DFT results

cubic Y2O3, V_{O}-V_{Y} complex; HSE (remark: the host may rearrange around v_O–v_Y(+3); the host may rearrange around v_Y(+1)); binding energy (positive if they attract) (v_O(+2) + v_Y(+1) → v_O–v_Y(+3)) 1.16 eV
α-Al2O3 (space group R-3c), interstitial O next to interstitial O; r²SCAN (remark: O_i–O_i(-4) may not be converged); binding energy (positive if they attract) (O_i(-2) + O_i(-2) → O_i–O_i(-4)) 0.09 eV
monoclinic HfO2 (space group P21/c), C on O's site next to Sn on Hf's site; r²SCAN (remark: some electrons of C_O–Sn_Hf(-4) may be the host's own); binding energy (positive if they attract) (C_O(-2) + Sn_Hf(-2) → C_O–Sn_Hf(-4)) -1.05 eV
monoclinic Ga2O3, S_{O}-Li_{i} complex; PBE0; binding energy (positive if they attract) (S_O(+2) + Li_i(+1) → S_O–Li_i(+3)) -0.47 eV; binding energy (positive if they attract) (S_O(0) + Li_i(+1) → S_O–Li_i(+1)) 0.03 eV
monoclinic ZrO2 (space group P21/c, No. 14), Mg_{Zr}-F_{i} complex; r²SCAN (remark: Mg_Zr–F_i(-1) can rearrange into a lower defect; Mg_Zr–F_i can rearrange into a lower defect; F_i can rearrange into a lower defect); binding energy (positive if they attract) (Mg_Zr(0) + F_i(-1) → Mg_Zr–F_i(-1)) 1.44 eV
4H-SiC (space group P63mc), O on C's site next to Sc on Si's site; r²SCAN; binding energy (positive if they attract) (O_C(+2) + Sc_Si(-1) → O_C–Sc_Si(+1)) 2.49 eV; binding energy (positive if they attract) (O_C(+1) + Sc_Si(-1) → O_C–Sc_Si(0)) 2.12 eV; binding energy (positive if they attract) (O_C(0) + Sc_Si(-1) → O_C–Sc_Si(-1)) 1.81 eV
beta-Si3N4 (space group P63/m, No. 176), Hf_{Si}-Mg_{Si} complex; HSE (remark: the host may rearrange around Hf_Si–Mg_Si(+1)); binding energy (positive if they attract) (Fermi level at the valence band's top) 0.68 eV
diamond cubic Si (space group Fd-3m), Sn on Si's site next to a vacancy of Si; HSE (remark: the host may rearrange around v_Si(-2)); binding energy (positive if they attract) (Sn_Si(0) + v_Si(-2) → Sn_Si–v_Si(-2)) 1.31 eV
ordered Hf0.5Zr0.5O2 (space group Pc, No. 7), V_{Hf}-V_{O} complex, chemically ordered alloy; HSE (remark: the host may rearrange around v_Hf–v_O(0); v_Hf can rearrange into a lower defect); binding energy (positive if they attract) (v_Hf(-2) + v_O(+2) → v_Hf–v_O(0)) 2.14 eV
c-In2O3, Hf_{In}-V_{In} complex; PBE0 (remark: the host may rearrange around Hf_In–v_In(+1)); binding energy (positive if they attract) (Hf_In(+1) + v_In(0) → Hf_In–v_In(+1)) 0.53 eV
InGaZnO4 (space group P2/m, No. 10), Ga_{Zn}-V_{In} complex, chemically ordered alloy; HSE (remark: Ga_Zn–v_In(0) can rearrange into a lower defect; Ga_Zn–v_In can rearrange into a lower defect; the host may rearrange around v_In(0)); binding energy (positive if they attract) (between neutral defects) 1.72 eV
Ge, S_{Ge}-Si_{Ge} complex; HSE; binding energy (positive if they attract) (Fermi level at the valence band's top) -0.05 eV; binding energy (positive if they attract) (Fermi level at mid-gap) 0.01 eV; binding energy (positive if they attract) (Fermi level at the conduction band's bottom) 0.05 eV; binding energy (positive if they attract) (between neutral defects) 0.05 eV
ZnTe, V_{Te}-V_{Te} complex; r²SCAN (remark: v_Te–v_Te can rearrange into a lower defect; v_Te can rearrange into a lower defect); binding energy (positive if they attract) (v_Te(+2) + v_Te(+2) → v_Te–v_Te(+4)) -1.22 eV; binding energy (positive if they attract) (v_Te(0) + v_Te(+2) → v_Te–v_Te(+2)) 0.57 eV; binding energy (positive if they attract) (v_Te(0) + v_Te(0) → v_Te–v_Te(0)) 0.56 eV
rutile SnO2 (space group P42/mnm), F on O's site next to In on Sn's site; HSE; binding energy (positive if they attract) (Fermi level at the valence band's top) 0.17 eV; binding energy (positive if they attract) (Fermi level at mid-gap) 0.72 eV; binding energy (positive if they attract) (Fermi level at the conduction band's bottom) 0.72 eV; binding energy (positive if they attract) (between neutral defects) 3.03 eV
GaAs, Be_{Ga}-Cu_{Ga} complex; r²SCAN; binding energy (positive if they attract) (Be_Ga(-1) + Cu_Ga(0) → Be_Ga–Cu_Ga(-1)) -0.12 eV; binding energy (positive if they attract) (Be_Ga(-1) + Cu_Ga(-1) → Be_Ga–Cu_Ga(-2)) -0.29 eV; binding energy (positive if they attract) (Be_Ga(-1) + Cu_Ga(-2) → Be_Ga–Cu_Ga(-3)) -0.57 eV
anatase (TiO2), Al_{Ti}-F_{O} complex; r²SCAN; binding energy (positive if they attract) (Al_Ti(0) + F_O(+1) → Al_Ti–F_O(+1)) 0.11 eV; binding energy (positive if they attract) (Al_Ti(-1) + F_O(+1) → Al_Ti–F_O(0)) 0.23 eV
h-BN (space group P63/mmc), B on N's site next to B on N's site; r²SCAN; binding energy (positive if they attract) (B_N(0) + B_N(0) → B_N–B_N(0)) 3.41 eV; binding energy (positive if they attract) (B_N(-1) + B_N(0) → B_N–B_N(-1)) 2.88 eV; binding energy (positive if they attract) (B_N(-1) + B_N(-1) → B_N–B_N(-2)) 1.21 eV
alpha-quartz SiO2 (space group P3221), interstitial O next to interstitial O; HSE; binding energy (positive if they attract) (O_i(0) + O_i(+1) → O_i–O_i(+1)) 1.69 eV; binding energy (positive if they attract) (O_i(0) + O_i(0) → O_i–O_i(0)) 1.98 eV; binding energy (positive if they attract) (O_i(-1) + O_i(0) → O_i–O_i(-1)) 1.87 eV; binding energy (positive if they attract) (O_i(-1) + O_i(-1) → O_i–O_i(-2)) 0.77 eV
GaN, Cd_{Ga}-Cd_{Ga} complex; r²SCAN; binding energy (positive if they attract) (Cd_Ga(0) + Cd_Ga(+1) → Cd_Ga–Cd_Ga(+1)) 0.20 eV; binding energy (positive if they attract) (Cd_Ga(0) + Cd_Ga(0) → Cd_Ga–Cd_Ga(0)) 0.21 eV; binding energy (positive if they attract) (Cd_Ga(-1) + Cd_Ga(0) → Cd_Ga–Cd_Ga(-1)) 0.19 eV; binding energy (positive if they attract) (Cd_Ga(-1) + Cd_Ga(-1) → Cd_Ga–Cd_Ga(-2)) -0.55 eV
ZnO, Al_{Zn}-Sn_{Zn} complex; r²SCAN; binding energy (positive if they attract) (Al_Zn(+1) + Sn_Zn(+2) → Al_Zn–Sn_Zn(+3)) -0.78 eV
molybdenite (MoS2) (space group P63/mmc, No. 194), V_{S}-V_{S} complex; HSE; binding energy (positive if they attract) (Fermi level at the valence band's top) 0.01 eV; binding energy (positive if they attract) (Fermi level at mid-gap) 0.03 eV; binding energy (positive if they attract) (between neutral defects) 0.01 eV